C1 N1 V1 Zr2 [C2, monoclinic] was studied in HSE12s, where its cell volume V (Z = 4) equals 259.5 Å³ and its volume per atom equals 12.97 Å³.
Within DFT-HSE06, cesium tantalate [R3̄, rhombohedral] is found to have a cell volume V (hexagonal axes) of 566.7 Å³, a number of formula units Z of 6 and a volume per atom of 18.89 Å³.
Within DFT-r2SCAN, Au2 Ca1 Ge2 [I4/mmm, tetragonal] is found to have a cell volume V of 204.4 Å³ and a number of formula units Z of 2.
Within DFT-HSE06, As2 Cu1 Ni1 Sr2 [P6̄m2, hexagonal] is found to have a cell volume V (6 atoms) of 132.3 Å³ and a volume per atom of 22.05 Å³.
rutile tungsten dioxide was studied in DFT-PBEsol, where its cell volume V equals 65.55 Å³ and its number of formula units Z equals 2.
silicon carbide [P6₃/mmc, hexagonal] was studied in DFT (LDA), where its cell volume V equals 63.89 Å³ and its number of atoms in the cell equals 4.
Within DFT-PBEsol, Br1 I2 P3 Zn6 [P31m, trigonal] is found to have a cell volume V of 295.5 Å³ and a number of formula units Z of 1.
Dy2CF2 [P-3m1] was studied in DFT-r2SCAN, where its cell volume V (Z = 1) equals 72.85 Å³.